Computed values

crystal, symmetry, theory, result
Mg5In6Al, Immm, PET-OMAD-S (machine-learned potential), volume of the unit cell 532.5 Å³; number of formula units Z 2
AuAlS2, R3m, HSE, unit-cell volume (hexagonal axes) 218.7 Å³; number of atoms in the cell 12; volume per atom 18.22 Å³
CsDyS4, P4/nbm, r2SCAN+rVV10, cell volume 301.4 Å³; number of atoms in the cell 12; volume per atom 25.12 Å³
Pb2Si, Fm-3m, PET-MAD-S 1.6 (machine-learned potential), cell volume (Z = 4) 351.3 Å³
Sc2Hf5Ti2N10, Cmcm, r²SCAN, unit-cell volume 851.2 Å³; number of atoms in the cell 76
PrNi5, P6/mmm, r²SCAN, unit-cell volume (Z = 1) 83.16 Å³
ferroelectric LiTaO3, -, GGA-PBEsol, conventional cell volume (hexagonal axes) 318.9 Å³; number of formula units Z 6
Ta2Mo3VC3, P3m1, GGA-PBEsol, unit cell volume 112.1 Å³; number of atoms in the cell 9